First-principles data

Mo3 N4 Ti1 [#221] / DFT (PBEsol) / frequency of the lowest Γ-point optical mode (negative values denote imaginary frequencies): -326.1 1/cm
Br1 I3 Se2 Zn4 [#25] / HSE06+D3 / atomic volume: 28 A^3/atom
S6 Sb1 Ta3 [#8] / DFT (r2SCAN) / theoretical density: 6.98 g/cc / formation energy ΔEcp relative to the most competing phases: 65 meV per atom / cohesion energy: 5.43 eV per atom
Ga3 In1 S1 Se3 [#156], -0.8% equibiaxial strain in (0001) / PBE+D3(BJ) / calculated direct band gap: 0.888 eV
Bi1 O6 Ru1 V2 [#146] / revTPSS (remark: not the ground state) / magnetic moment: 0.0 μB/atom
ZrSiC2 [R3m] / DFT (PBEsol) / frequency of the lowest Γ-point optical mode (negative values denote imaginary frequencies): 128.4 1/cm
NaV2S4 [C2/m] / DFT (PBEsol) (remark: the magnetic order is undecided) / max. atomic moment: 0.30 Bohr magnetons / volume magnetization μ0M: 0.00 T / unsigned degree of spin polarisation at EF: 0.0 % / energy of the lowest non-ferromagnetic order relative to the ferromagnetic state: -1 meV per magnetic atom
Ge1 Hg3 S4 Se1 [#1] / DFT (r2SCAN) / electron effective mass m*: 0.18 m_0